First-principles data

## hexagonal BiEuLi (space group No. 194)
PBEsol results
remark: another spin order may be lower
total magnetic moment: 7.00 μB per formula unit